First-principles data

We ran r²SCAN+rVV10 on Ti2LiTe4 (space group R-3m) and found that its unit cell volume (hexagonal axes) is 2284 Å³, its number of formula units Z is 12 and its volume per atom is 27.19 Å³.

When Mo2WTa2 (space group Fmm2) is calculated with GGA-PBEsol, the unit cell volume (20 atoms) is 324.1 Å³.

When TiBaP2O8 (space group P-3m1) is calculated with r²SCAN, the volume of the unit cell is 169.4 Å³ and the number of formula units Z is 1.

We ran HSE on CsCl-type CsF (space group Pm-3m) and found that its cell volume V (Z = 1) is 49.44 Å³.

We ran r²SCAN on RbCs3I4 (space group Cmmm) and found that its unit cell volume (16 atoms) is 911.4 Å³.

We ran GGA-PBEsol on Al2Rh (space group Fm-3m) and found that its volume of the conventional unit cell (12 atoms) is 198.2 Å³.

When low quartz (SiO2) is calculated with GGA-PBE, the cell volume (Z = 3) is 120.9 Å³.

We ran HSE on TlPbGeO3F (space group P-6m2) and found that its cell volume (7 atoms) is 142.2 Å³.

We ran GGA-PBEsol on InLaSi2 (space group P-3m1) and found that its unit-cell volume (8 atoms) is 183.1 Å³ and its volume per atom is 22.89 Å³.

When Sr3Ge2O7 (space group P21/c) is calculated with r²SCAN+rVV10, the cell volume (48 atoms) is 773.3 Å³ and the volume per atom is 16.11 Å³.

When Zn4CoRu3La2 (space group P-4m2) is calculated with PET-OMat-S (machine-learned potential), the unit-cell volume (10 atoms) is 185.4 Å³.

When GaFe2B (space group P-6m2) is calculated with r²SCAN, the unit cell volume is 44.00 Å³ and the number of atoms in the cell is 4.